When hole-type charge carriers in MgSc$_{2}$HfS$_{6}$ [R3, #146] is calculated with r²SCAN + spin-orbit coupling, the highest power factor over relaxation time (300 K) is 7.4 ×10¹⁰ W/(m K² s), the highest power factor over relaxation time (600 K) is 24 ×10¹⁰ W/(m K² s) and the highest power factor over relaxation time (900 K) is 37 ×10¹⁰ W/(m K² s).
When Hf$_{4}$CN [Cmmm, #65] is calculated with r²SCAN+rVV10, the net moment is 0.00 μB per atom.
We ran r2SCAN on the Li$_{2}$CdSiO$_{4}$(110) surface [Pmn2$_{1}$, #31] (Cd-terminated, with O beneath) and found that its filled surface states above valence top is 0.21 eV, its empty surface states below conduction bottom is 0.19 eV and its tensile surface stress averaged over directions is -0.3 N/m.
We ran r²SCAN+rVV10 on Li$_{4}$CuI$_{5}$ [R3m, #160] and found that its electrons per atom (filled shells, Cu 3d) is 9.9, its band centre from the valence band top (filled shells, Cu 3d) is -1.19 eV, its electrons per atom (filled shells, I 5p) is 5.6 and its band centre from the valence band top (filled shells, I 5p) is -2.96 eV.
We ran PBEsol on ZnSnO$_{3}$ [Amm2, #38] and found that its volume is 16.7 Å³ per atom.
We ran r2SCAN on a random alloy of Sn0.967Si0.033 [Fd-3m] and found that its mean nearest neighbour distances (Sn–Sn) is 2.84 Å and its mean nearest neighbour distances (Sn–Si) is 2.66 Å.
We ran r²SCAN+rVV10 on Rb3La2NpSe6 [C2/m] and found that its nearest neighbours (Np–Se) is 2.97 Å, its nearest neighbours (La–Se) is 3.02 Å and its nearest neighbours (Rb–Se) is 3.44 Å.
We ran HSE06 on K$_{2}$PdP$_{2}$S$_{6}$ [Pnma, #62] and found that its calculated least direct gap is 2.24 eV and its calculated band gap with spin-orbit coupling is 2.24 eV.
We ran r2SCAN on Sc$_{2}$Hf$_{2}$Sn$_{2}$N [I4/mmm, #139] and found that its interband ε2 (0.5 eV) is 38, its interband ε2 (0.75 eV) is 23, its interband ε2 (1 eV) is 31, its interband ε2 (1.25 eV) is 23, its interband ε2 (1.5 eV) is 17 and its interband ε2 (2 eV) is 16.
When Sr$_{4}$HfTi$_{3}$O$_{12}$ [Cmmm, #65] is calculated with r2SCAN, the energy of formation is -3.48 eV per atom.
We ran r²SCAN+U on Ra$_{4}$LuMn$_{3}$O$_{12}$ [R$\bar{3}$m, #166] and found that its states at the Fermi level per eV per atom of its element (Ra 6d) is 0.042, its states at the Fermi level per eV per atom of its element (Lu 5d) is 0.038, its states at the Fermi level per eV per atom of its element (Lu 4f) is 0.18, its states at the Fermi level per eV per atom of its element (Mn 3d) is 0.52 and its states at the Fermi level per eV per atom of its element (O 2p) is 0.65.
We ran HSE06 + spin-orbit coupling on Al0.125Ga0.875As/Al0.5Ga0.5As on GaAs(001) and found that its electron barrier from the first layer into the second is 0.300 eV, its hole barrier from the first layer into the second is 0.217 eV, its calculated first layer's gap is 1.44 eV and its calculated second layer's gap is 1.96 eV.